{"formula": "MnFeN2", "sg": "I-42d, no. 122", "xc": "r2SCAN meta-GGA", "d ln M/d ln V": 0.99, "K [GPa]": 166}
{"formula": "MnPt2Cu", "sg": "P4/mmm, no. 123", "xc": "r2SCAN meta-GGA", "d ln M/d ln V": 0.41, "K [GPa]": 195}
{"formula": "Ru2MnAl", "sg": "P4/mmm, no. 123", "xc": "r2SCAN meta-GGA", "d ln M/d ln V": 1.03, "K [GPa]": 215}
{"formula": "Bi2NiMnO6", "sg": "P21/c", "xc": "r2SCAN+U", "d ln M/d ln V": 0.23, "K [GPa]": 134}
{"formula": "Ti3Fe2Ni", "sg": "P4/mmm, no. 123", "xc": "r2SCAN meta-GGA", "d ln M/d ln V": 3.70, "K [GPa]": 146}
{"formula": "Y6VO12", "sg": "R-3, no. 148", "xc": "r2SCAN meta-GGA", "d ln M/d ln V": 0.35, "K [GPa]": 162}
{"formula": "Sr5Zn2Al", "sg": "I4/mcm, no. 140", "xc": "r2SCAN meta-GGA", "d ln M/d ln V": 0.63, "K [GPa]": 23.7}
{"formula": "Sc2Ti2CSb2", "sg": "I4/mmm", "xc": "r2SCAN meta-GGA", "d ln M/d ln V": 9.99, "K [GPa]": 92.9}